r2SCAN+rVV10 run on RbAgZrTe2S [P21/m] finished: energy of formation = -1.2 eV/atom
r2SCAN+rVV10 run on LaCoSi [No. 129] finished: energy of formation = -0.6 eV/atom
GGA-PBEsol run on B2 CuSc [Pm-3m] finished: energy of formation = -0.3 eV/atom
r²SCAN run on Hg(HF2)2 [Fddd] finished: energy of formation = -1.6 eV/atom